DFT results

formula & symmetry & functional & refractive index at 589 nm for light polarized at 12° to a & n (λ = 589 nm, E at 19° to c) & refractive index n_b at 589 nm \\
\hline
K2Ga2As2O & C2/m, no. 12 & r2SCAN shifted to the HSE06 gap & 2.45 & 3.05 & 3.34 \\